[r2SCAN] ordered In0.5Al0.5PSe4 [P222]: Kurtz–Perry effective second-harmonic generation coefficient d_KP = 9.01 pm/V, maximum SHG coefficient d for parallel pump and harmonic polarizations = 12.3 pm/V, Miller coefficient = 0.133 pm/V
[r2SCAN] Sr2CaMoO6 [Pmmn]: Kurtz–Perry effective second-harmonic generation coefficient d_KP = 0.00 pm/V, maximum SHG coefficient d for parallel pump and harmonic polarizations = 0.00 pm/V
[r2SCAN] Cu2MgSiSeS3 [Cm]: Kurtz–Perry effective second-harmonic generation coefficient d_KP = 2.61 pm/V, maximum SHG coefficient d for parallel pump and harmonic polarizations = 5.35 pm/V, Miller coefficient = 0.017 pm/V
[r2SCAN] lead zirconate (PbZrO3) [Cm]: Kurtz–Perry effective second-harmonic generation coefficient d_KP = 3.32 pm/V, maximum SHG coefficient d for parallel pump and harmonic polarizations = 5.39 pm/V, Miller coefficient = 0.036 pm/V
[r2SCAN] ZnIn2Se2S2 [C2]: Kurtz–Perry effective second-harmonic generation coefficient d_KP = 23.9 pm/V, maximum SHG coefficient d for parallel pump and harmonic polarizations = 35.9 pm/V, Miller coefficient = 0.166 pm/V
[r2SCAN] InPSe2S2 [C2]: Kurtz–Perry effective second-harmonic generation coefficient d_KP = 36.9 pm/V, maximum SHG coefficient d for parallel pump and harmonic polarizations = 53.8 pm/V, Miller coefficient = 0.305 pm/V
[r2SCAN] WMo2S6 [P-6m2]: Kurtz–Perry effective second-harmonic generation coefficient d_KP = 4.60 pm/V, maximum SHG coefficient d for parallel pump and harmonic polarizations = 6.67 pm/V, Miller coefficient = 0.005 pm/V
[r2SCAN] BaSb [P-6m2]: Kurtz–Perry effective second-harmonic generation coefficient d_KP = 6.60 pm/V, maximum SHG coefficient d for parallel pump and harmonic polarizations = 9.57 pm/V, Miller coefficient = 0.009 pm/V